DFT results

Calculations on Pd5Al3 (Pbam) with r²SCAN yield an energy of the highest-frequency phonon mode of 43 meV. Calculations on LaRhAs (I41md) with r²SCAN yield an energy of the highest-frequency phonon mode of 30 meV. Calculations on Pd5Au2In (I4/mmm) with r²SCAN yield an energy of the highest-frequency phonon mode of 25 meV. Calculations on Sc5Bi4Se (I4/mmm) with PBEsol + SOC yield an energy of the highest-frequency phonon mode of 29 meV. With r²SCAN, we obtain for Ni2CuAl (P4/mmm) an energy of the highest-frequency phonon mode of 43 meV. With PBEsol on HSE06 bands, we obtain for electron transport in low quartz (SiO2) an energy of the highest-frequency phonon mode of 155 meV. With PBEsol + SOC, we obtain for BaPt2 (Fd-3m) an energy of the highest-frequency phonon mode of 21 meV. With PBEsol + SOC, we obtain for Li2AgSn2 (I41/amd) an energy of the highest-frequency phonon mode of 41 meV.